monoclinic Ag5 O6 Te1 (space group C2/m)
functional: r²SCAN
resistivity–mean free path product along the worst axis: 443 ×10⁻¹⁶ Ω m²

tetragonal Fe1 Ru3 Ta4 (space group I4/mmm)
functional: r²SCAN
resistivity–mean free path product along the worst axis: 17.4 ×10⁻¹⁶ Ω m²
spin polarisation of the current: 11 %

NbNi4Al (space group C2/m)
functional: r²SCAN
resistivity–mean free path product along the worst axis: 21.4 ×10⁻¹⁶ Ω m²

tetragonal Ga4 Zn1 (space group P4/mmm)
functional: r²SCAN
resistivity–mean free path product along the worst axis: 10.0 ×10⁻¹⁶ Ω m²

orthorhombic In1 S4 Y6 (space group Cmcm)
functional: r²SCAN
resistivity–mean free path product along the worst axis: 63.4 ×10⁻¹⁶ Ω m²

orthorhombic Mo1 V1 W14 (space group Cmmm)
functional: r²SCAN
resistivity–mean free path product along the worst axis: 10.3 ×10⁻¹⁶ Ω m²

tetragonal Al5 Mn1 Sc1 (space group P4/mmm)
functional: r²SCAN
resistivity–mean free path product along the worst axis: 21.9 ×10⁻¹⁶ Ω m²

orthorhombic Rh5 Sb3 Sr1 (space group Cmcm)
functional: r²SCAN
resistivity–mean free path product along the worst axis: 53.2 ×10⁻¹⁶ Ω m²

Sr3Sb5 (space group P-1)
functional: r²SCAN+rVV10
resistivity–mean free path product along the worst axis: 114 ×10⁻¹⁶ Ω m²

SmRhIn (space group P-62m)
functional: r²SCAN
resistivity–mean free path product along the worst axis: 25.1 ×10⁻¹⁶ Ω m²

trigonal Cr1 Ni3 Sb4 (space group P-3m1)
functional: r²SCAN
resistivity–mean free path product along the worst axis: 21.0 ×10⁻¹⁶ Ω m²
spin polarisation of the current: 32 %

orthorhombic Cu1 Ge3 Sr2 (space group Fmmm)
functional: r²SCAN
resistivity–mean free path product along the worst axis: 132 ×10⁻¹⁶ Ω m²

orthorhombic Co1 Ga1 Ru1 Y2 (space group Imm2)
functional: r²SCAN
resistivity–mean free path product along the worst axis: 28.4 ×10⁻¹⁶ Ω m²
spin polarisation of the current: 12 %

rhombohedral Al8 Hf3 Zr1 (space group R3m)
functional: r²SCAN
resistivity–mean free path product along the worst axis: 55.1 ×10⁻¹⁶ Ω m²

Cr3NiB3 (space group Cmcm)
functional: r²SCAN
resistivity–mean free path product along the worst axis: 41.4 ×10⁻¹⁶ Ω m²

hexagonal Au1 B1 Ni3 Y1 (space group P6/mmm)
functional: r²SCAN
resistivity–mean free path product along the worst axis: 15.5 ×10⁻¹⁶ Ω m²

rhombohedral Se2 Ta1 (space group R-3m)
functional: r²SCAN+rVV10
resistivity–mean free path product along the worst axis: 60.4 ×10⁻¹⁶ Ω m²

orthorhombic Bi1 Pd1 Te1 (space group Pmn2_1)
functional: r²SCAN+rVV10
resistivity–mean free path product along the worst axis: 18.6 ×10⁻¹⁶ Ω m²

rhombohedral Au2 Cu1 Ga1 Sc4 (space group R-3m)
functional: r²SCAN
resistivity–mean free path product along the worst axis: 12.9 ×10⁻¹⁶ Ω m²

orthorhombic Ga1 Pb4 Rb3 (space group Pmmn)
functional: r²SCAN
resistivity–mean free path product along the worst axis: 952 ×10⁻¹⁶ Ω m²

monoclinic Ag2 Al1 Zn3 (space group C2/c)
functional: r²SCAN
resistivity–mean free path product along the worst axis: 12.7 ×10⁻¹⁶ Ω m²

monoclinic Ag1 Ga3 Pd1 (space group C2/m)
functional: r²SCAN
resistivity–mean free path product along the worst axis: 20.0 ×10⁻¹⁶ Ω m²

tetragonal Au1 Cu2 Zr2 (space group P4/mbm)
functional: r²SCAN
resistivity–mean free path product along the worst axis: 22.5 ×10⁻¹⁶ Ω m²

orthorhombic Mo1 Ta1 Te4 (space group Pmn2_1)
functional: r²SCAN+rVV10
resistivity–mean free path product along the worst axis: 101 ×10⁻¹⁶ Ω m²

orthorhombic Ba7 O2 Tl3 (space group Cmmm)
functional: r²SCAN
resistivity–mean free path product along the worst axis: 96.8 ×10⁻¹⁶ Ω m²
spin polarisation of the current: -20 %

rhombohedral Fe3 In2 S2 (space group R-3m)
functional: r²SCAN
resistivity–mean free path product along the worst axis: 36.0 ×10⁻¹⁶ Ω m²
spin polarisation of the current: 52 %

orthorhombic Ca2 Ga2 Ru1 (space group Immm)
functional: r²SCAN
resistivity–mean free path product along the worst axis: 28.8 ×10⁻¹⁶ Ω m²

monoclinic Ge3 Ho2 Pt9 (space group C2/c)
functional: r²SCAN
resistivity–mean free path product along the worst axis: 60.5 ×10⁻¹⁶ Ω m²

Zr2AuSb3 (space group P-4m2)
functional: r²SCAN
resistivity–mean free path product along the worst axis: 43.7 ×10⁻¹⁶ Ω m²

RhPt5B3 (space group C2/m)
functional: r²SCAN
resistivity–mean free path product along the worst axis: 31.4 ×10⁻¹⁶ Ω m²

tetragonal Al1 Mg1 Rh2 (space group P4/mmm)
functional: r²SCAN
resistivity–mean free path product along the worst axis: 14.1 ×10⁻¹⁶ Ω m²

orthorhombic Au5 Sr3 (space group Cmcm)
functional: r²SCAN
resistivity–mean free path product along the worst axis: 44.1 ×10⁻¹⁶ Ω m²